{"formula": "Sr2Rh5Ge4", "sg": "Fmmm", "xc": "r²SCAN", "magnitude of e²qQ/h at the Ge site [MHz]": 49.4, "highest ν_NQR(Ge) [MHz]": 7.87}
{"formula": "C9H10N2O", "sg": "P-1, triclinic", "xc": "r²SCAN+rVV10 shifted to the HSE06 gap", "refractive index in the long-wavelength limit": 1.83, "ion-clamped dielectric constant": 3.35, "n(589 nm)": 1.89, "long-wavelength Δn": 0.467, "birefringence at 589 nm": 0.550, "νd": 16}
{"formula": "CaInNpCl6", "sg": "P-31c, trigonal", "xc": "HSE", "calculated Eg (direct) [eV]": 3.85}
{"formula": "Ca2FeZnN", "sg": "P4/mmm, tetragonal", "xc": "r²SCAN", "mean atomic volume [Å3/atom]": 18.5}
{"formula": "Tl3CrSn2Te6", "sg": "C2/m", "xc": "r²SCAN+rVV10", "formation energy per atom [eV/atom]": -0.33}
{"formula": "ordered Sr1.75Ca0.25P", "sg": "R3m, rhombohedral", "xc": "HSE", "mean atomic volume [Å3/atom]": 41.9}
{"formula": "RbPdUS3", "sg": "Cmcm, orthorhombic", "xc": "r²SCAN+rVV10 shifted to the HSE06 gap", "refractive index na at 589 nm": 2.31, "RI at 589 nm (along b)": 2.48, "refractive index along the c axis at 589 nm": 3.26}
{"formula": "Ag5Cr2F12", "sg": "C2/m, monoclinic", "xc": "r²SCAN+U", "specific heat at constant volume at 298 K [J/g·K]": 0.475}
{"formula": "YZrAs2", "sg": "R-3m, rhombohedral", "case": "in the unit cell of YZrP2", "xc": "LDA", "density of electronic states g(E) within roughly 0.2 eV on either side of the Fermi level [states/eV per atom]": 0.385, "mean carrier speed at the Fermi energy [10⁵ m/s]": 6.249}
{"formula": "K8PuO6", "sg": "R-3, rhombohedral", "xc": "r²SCAN+rVV10", "number of electrons outside the atoms per formula unit": 0.62}
{"formula": "Rb2Re3S6", "sg": "C2/c, monoclinic", "xc": "r²SCAN", "electron density-of-states effective mass [m_e]": 2.0, "Nc at 300 K [cm^-3]": 7.3e+19, "energy separation between the two lowest conduction bands [eV]": 0.03, "mh* [m_e]": 1.4, "hole DOS mass mdh [m_e]": 1.5, "effective density of states in the valence band at 300 K [cm^-3]": 4.4e+19}
{"formula": "CaHgSn", "sg": "P63mc, hexagonal", "case": "119Sn Mössbauer spectrum", "xc": "r²SCAN", "Sn IS vs. CaSnO3 or SnO2 [mm/s]": 1.95, "Sn Mössbauer ΔEQ [mm/s]": -0.29, "electric field gradient (EFG) Vzz at tin nuclei [×10²¹ V/m²]": 3.52, "(Vxx − Vyy)/Vzz at the Sn site": 0.00}
{"formula": "AgSeO3", "sg": "C2/m, monoclinic", "xc": "HSE", "highest Ag on-site moment magnitude within atom-centered spheres [μB]": 0.47, "highest O on-site moment magnitude within atom-centered spheres [μB]": 0.17}
{"formula": "LiSrPO4 (lithium strontium orthophosphate)", "sg": "P61, hexagonal", "xc": "HSE", "calculated energy gap [eV]": 7.06}
{"formula": "VPtSSe3", "sg": "P3m1, trigonal", "xc": "LDA", "density of electronic states g(E) within roughly 0.2 eV on either side of the Fermi level [states/eV per atom]": 0.466, "spin polarization P close to the Fermi level [%]": 71.05, "maximum atom-resolved spin moment [μB]": 1.215}
{"formula": "Ba2PtSi", "sg": "R3m, rhombohedral", "xc": "SCAN", "remark": "doubtful: it includes the strain energy of another functional's geometry", "formation energy per atom [eV/atom]": -0.80}
{"formula": "BaMoO3", "sg": "C2221, orthorhombic", "xc": "r²SCAN+U and PBEsol+U", "ion-clamped dielectric constant": 6.87, "refr. index": 2.62, "birefringence δ": 0.409, "sub-gap reflectivity R": 0.200, "electronic polarizability [Å³ per formula unit]": 11.4, "ωLO,max [1/cm]": 725}
{"formula": "MgAl4S7", "sg": "Pmn21, orthorhombic", "xc": "HSE", "ion-clamped dielectric constant": 4.03, "refr. index": 2.01, "birefringence δ": 0.064, "sub-gap reflectivity R": 0.112, "electronic polarizability [Å³ per formula unit]": 34.3}
{"formula": "Fr2MnPo2", "sg": "Ibam, orthorhombic", "xc": "r²SCAN+rVV10", "minimum manganese–polonium bond distance d_min [Å]": 2.84, "minimum francium–polonium bond distance d_min [Å]": 3.93}
{"formula": "ZrTeSe4", "sg": "P2/m, monoclinic", "xc": "r²SCAN+rVV10", "calculated Eg (direct) [eV]": 0.93, "calculated band-gap energy (incl. SOC) [eV]": 0.83}
{"formula": "NdNiSi2", "sg": "Cmcm, orthorhombic", "xc": "r²SCAN", "resistivity × MFP, worst axis [×10⁻¹⁶ Ω m²]": 22.0}
{"formula": "V9S8", "sg": "P1, triclinic", "xc": "r²SCAN", "E_above_hull [meV per atom]": 137, "cohesive energy (E_coh) [eV/atom]": 4.97, "ρ [g/cm3]": 4.23}
{"formula": "R-3m NaN3(01-12)/I4/mmm SrO2(001)", "xc": "r²SCAN+rVV10", "separation work [J/m^2]": 0.49, "shortest distance across the interface [Å]": 2.35, "interfacial dipole energy [eV]": -0.06}
{"formula": "Sr3Zn8Ga3", "sg": "C2/m, monoclinic", "xc": "r²SCAN", "DOS at the Fermi level [per eV per atom]": 0.36}